Sn2Pb4ZnMgSe4S4 (No. 6)
functional: PET-OMat-S (machine-learned potential)
volume: 27 Å³ per atom

SnMgSb2 (No. 122), Mg on the Sn site, at the allowed chemical potentials that minimize its formation energy
functional: r²SCAN+rVV10 with HSE06 band edges
remark: further charges may be stable
formation energy with Fermi level at valence band top (charge -1): 1.75 eV
formation energy with Fermi level at valence band top (charge -2): 2.04 eV